Simulation summary

We ran HISS on Fe substituting for Cu in NbIr2Cu (space group I4/mmm) (12.5% Fe) and found that its density of electronic states g(E) within roughly 0.4 eV on either side of the Fermi level is 0.344 states/eV per atom, its spin polarisation in the vicinity of the Fermi level is -1.34 %, its total spin magnetic moment of the cell is 3.784 μ_B and its highest spin moment of any atom is 3.494 μ_B.
When cubic BaCaNiSbO₆ (space group F4̄3m) is calculated with TM, the density of electronic states g(E) within roughly 0.4 eV on either side of the Fermi level is 0.167 states/eV per atom.
When tetragonal SnTiSe₄ (tin titanium selenide) (space group P4̄2c) is calculated with revTPSS, the density of electronic states g(E) within roughly 0.4 eV on either side of the Fermi level is 0.204 states/eV per atom.
When cubic NiAu₃Al₈ intermetallic (space group Pm3̄m) is calculated with LDA (remark: doubtful), the density of electronic states g(E) within roughly 0.4 eV on either side of the Fermi level is 0.302 states/eV per atom.
When a neutral P antisite on the Al site in trigonal Ga₃AlP₂Sb₂ (space group P3m1) (simulation box of 32 atoms) is calculated with GGA-PBEsol, the density of electronic states g(E) within roughly 0.4 eV on either side of the Fermi level is 0.207 states/eV per atom.
We ran MN12-SX on trigonal Y₂Pt₂NiPdIn₂ (space group P3m1) (m/n superlattice, m = 1, n = 1) and found that its density of electronic states g(E) within roughly 0.4 eV on either side of the Fermi level is 0.454 states/eV per atom.
We ran SOGGA on monoclinic C₂₆H₁₂Br₄GaS₁₄ (space group P2₁/m) (-0.8% (001) biaxial strain) and found that its density of electronic states g(E) within roughly 0.4 eV on either side of the Fermi level is 0.053 states/eV per atom.
When a neutral He interstitial in CaLaGaSi (space group Amm2) (28-atom cell) is calculated with r²SCAN, the density of electronic states g(E) within roughly 0.4 eV on either side of the Fermi level is 0.437 states/eV per atom.
When monoclinic NbRu₃O₈ (niobium ruthenium oxide) (space group C2/m) (external pressure of 5 GPa) is calculated with BEEF-vdW, the density of electronic states g(E) within roughly 0.4 eV on either side of the Fermi level is 0.735 states/eV per atom.
When tetragonal Mn₅CoNi₄ intermetallic (space group P4/m) is calculated with r²SCAN, the density of electronic states g(E) within roughly 0.4 eV on either side of the Fermi level is 0.295 states/eV per atom, the spin polarisation in the vicinity of the Fermi level is 3.74 % and the highest spin moment of any atom is 3.788 μ_B.
When rhombohedral Lu₄Sb₂BiAs (space group R3̄m) (m/n superlattice, m = 2, n = 2) is calculated with SOGGA11, the density of electronic states g(E) within roughly 0.4 eV on either side of the Fermi level is 0.146 states/eV per atom.
We ran rev-vdW-DF2 on trigonal GaBNSb (space group P3m1) (external pressure of 4.5 GPa) and found that its density of electronic states g(E) within roughly 0.4 eV on either side of the Fermi level is 0.148 states/eV per atom.
When W substituting for Ti (next to 4 Co, 4 Ru and 6 Ti) in Ti3RuCoCu (space group P4mm) (1 in 12) is calculated with LDA, the density of electronic states g(E) within roughly 0.4 eV on either side of the Fermi level is 0.958 states/eV per atom.
When PtPS (space group P213) is calculated with MN12-L, the density of electronic states g(E) within roughly 0.4 eV on either side of the Fermi level is 0.460 states/eV per atom.
We ran GGA-PBEsol on cubic YNi₄Cd intermetallic (space group F4̄3m) and found that its density of electronic states g(E) within roughly 0.4 eV on either side of the Fermi level is 0.865 states/eV per atom.
We ran HSE on monoclinic Nb₂Te (niobium telluride) (space group C2/m) and found that its density of electronic states g(E) within roughly 0.4 eV on either side of the Fermi level is 0.471 states/eV per atom.